Within DFT (r2SCAN), Ba4Sr5Ca3 in P-1 is found to have a mean Bader basin volume (Ba) of 52.0 Å³, a mean Bader basin volume (Sr) of 48.0 Å³ and a mean Bader basin volume (Ca) of 74.1 Å³.
Ta3W3B4 (tantalum tungsten boride) in Amm2, no. 38 was studied in DFT (r2SCAN), where its mean Bader basin volume (Ta) equals 12.1 Å³, its mean Bader basin volume (W) equals 14.6 Å³ and its mean Bader basin volume (B) equals 9.9 Å³.
YScAs2 (yttrium scandium arsenide) in R-3m, no. 166 was studied in DFT (r2SCAN), where its mean Bader basin volume (Y) equals 15.3 Å³, its mean Bader basin volume (Sc) equals 11.3 Å³ and its mean Bader basin volume (As) equals 31.8 Å³.
Within DFT (r2SCAN), intermetallic YCuSn in Pnma, no. 62 is found to have a mean Bader basin volume (Y) of 16.6 Å³, a mean Bader basin volume (Cu) of 18.1 Å³ and a mean Bader basin volume (Sn) of 29.6 Å³.